DFT results

Hf3N4 (space group C2/m) by DFT (r2SCAN) → lattice parameter a 10.54 Å, lattice parameter b 3.192 Å, lattice constant c 5.615 Å, crystallographic density Dx 10.79 g/cm^3, ⟨dNN⟩ 2.143 Å, lattice parameter β (conventional cell) 105.5 deg; vs observed: Hf3N4 (cubic (c-Hf3N4), I-43d): density 13.06 g/cm³